According to EAM (force field), the Pd-Pt-Ni compound PdPtNi8 (space group P4/m) has a unit-cell volume of 115.3 Å³ and a number of atoms in the cell of 10. According to GGA-PBEsol, Ca2Mg4S3Te3 (space group C2/m) has a unit cell volume of 565.7 Å³ and a number of formula units Z of 2. At the r2SCAN meta-GGA level, the copper cadmium indium sulfide CuCd3InS5 (space group P1) shows a unit-cell volume of 236.0 Å³, a number of formula units Z of 1 and a volume per atom of 23.60 Å³. At the r2SCAN meta-GGA level, the Ca-Co-Zn-Al compound CaCo3ZnAl (space group P2/m) shows a cell volume V of 91.26 Å³, a number of atoms in the cell of 6 and a volume per atom of 15.21 Å³. At the r2SCAN+SOC level, Al3In3N2Sb4 (space group P3m1) shows a conventional cell volume (12 atoms) of 302.2 Å³. At the r2SCAN+U level, Cl6CrFLi4 (space group R3) shows a unit-cell volume (hexagonal axes, 36 atoms) of 740.9 Å³. At the r2SCAN+U level, orthorhombic aluminum molybdate shows a unit cell volume (Z = 4) of 1036 Å³. At the HSE06 hybrid DFT level, Ir3Si (space group P4/mmm) shows a unit cell volume (Z = 1) of 53.87 Å³. According to r2SCAN meta-GGA, As2Ca2Cd2PSbSr2 (space group Cm) has a cell volume (20 atoms) of 554.0 Å³. According to SevenNet-0 (machine-learned potential), Ca2PbS6SrZn2 (space group Amm2) has a unit cell volume (24 atoms) of 571.0 Å³. According to DFT-LDA, BaGa4Se7 (BGSe) (space group Pc) has a unit cell volume (24 atoms) of 596.2 Å³. According to r2SCAN meta-GGA, D88 Si3Zr5 has a cell volume (16 atoms) of 308.6 Å³. At the EAM (force field) level, the Ta-W compound Ta7W (space group C2/m) shows a conventional cell volume (Z = 2) of 283.0 Å³ and a volume per atom of 17.69 Å³. According to GGA-PBEsol, the vanadium carbide V3C2 (space group Cmcm) has a unit cell volume of 191.9 Å³ and a number of formula units Z of 4. According to PET-OMat-S (machine-learned potential), BaTiO3 (BTO) (space group Amm2) has a unit cell volume of 135.9 Å³, a number of formula units Z of 2 and a volume per atom of 13.59 Å³. At the PET-OMAD-S (machine-learned potential) level, Ga2Al2P3As (space group Cm) shows a cell volume V of 334.4 Å³ and a number of formula units Z of 2. According to r2SCAN+SOC, the tin molybdenum oxide SnMoO5 (space group Pmc2_1) has a volume of the unit cell of 223.3 Å³ and a number of formula units Z of 2. According to rev-vdW-DF2, CaPtLi2 (space group P4/mmm) has a volume of the conventional unit cell of 76.68 Å³, a number of atoms in the cell of 4 and a volume per atom of 19.17 Å³. According to rVV10, moncheite (platinum ditelluride) has a unit cell volume of 80.22 Å³, a number of formula units Z of 1 and a volume per atom of 26.74 Å³. According to GGA-PBEsol, the strontium calcium oxide SrCaO2 (space group P4/mmm) has a unit cell volume (4 atoms) of 61.15 Å³ and a volume per atom of 15.29 Å³. At the r2SCAN meta-GGA level, ScZr2Pd9 (space group P4/mmm) shows a cell volume V of 190.3 Å³ and a number of formula units Z of 1. At the HSE12s+SOC level, the copper zirconium phosphide Cu2ZrP2 (space group P-3m1) shows a unit cell volume of 78.12 Å³ and a number of atoms in the cell of 5. At the SevenNet-0 (machine-learned potential) level, CFKO3Sr (space group P-6m2) shows a conventional cell volume of 116.8 Å³, a number of atoms in the cell of 7 and a volume per atom of 16.68 Å³. According to AM05, the gold aluminum oxide AuAlO2 (space group Pna2_1) (remark: doubtful: it relaxed to a cell whose proportions differ from the given one's by over 8%) has a unit cell volume of 213.9 Å³ and a number of atoms in the cell of 16. According to r2SCAN+rVV10, NaOH·2H2O (space group Pmn21) has a conventional cell volume (18 atoms) of 162.4 Å³. At the GGA-PBEsol level, Ba3HfPb2O9 (space group P4/mmm) shows a cell volume V of 228.8 Å³ and a number of atoms in the cell of 15. At the PBE+D3(BJ) level, BiIn2Sb (space group R3m) shows a cell volume V (hexagonal axes) of 443.7 Å³ and a number of atoms in the cell of 12. At the r2SCAN meta-GGA level, the zirconium manganese germanide Zr2Mn3Ge (space group P6_3/mmc) shows a unit cell volume (12 atoms) of 201.6 Å³. According to GGA-PBEsol, Y5O7 (space group C2/m) has a cell volume of 321.0 Å³, a number of formula units Z of 2 and a volume per atom of 13.38 Å³. According to CHGNet 0.3.0 (machine-learned potential), the cobalt hafnium zirconium silicide Co6HfZr2Si6 (space group C2/m) has a conventional cell volume of 404.1 Å³ and a number of atoms in the cell of 30. According to r2SCAN+rVV10, As2CdSe2Th5 (space group R-3m) has a unit-cell volume (hexagonal axes) of 825.6 Å³ and a number of atoms in the cell of 30. At the r2SCAN meta-GGA level, the Dy-Ni-Pb compound DyNi2Pb (space group Fm-3m) shows a volume of the conventional unit cell (Z = 4) of 276.9 Å³ and a volume per atom of 17.31 Å³.